Task: estimate the G0W0@r2SCAN result for TiO3H4F2 in P-1.
Answer: one-shot GW band gap 4.93 eV

Q: What does G0W0@r2SCAN give for InAsO4 in Pbcn?
A: The one-shot GW band gap is 4.20 eV.